Computed values

With r2SCAN, we obtain for shandite Ni3Sn2S2 an optical absorption per unit volume of a small spherical particle in water between 400 and 700 nm of 16 μm²/μm³ and an optical absorption per unit volume of a small spherical particle in water between 700 and 1350 nm of 5.9 μm²/μm³.